Computed values

crystal	space group	method	volume per atom [Å^3/atom]
Li2Co3NbO8	P6_3mc, No. 186	PET-OMat-S (machine-learned potential)	10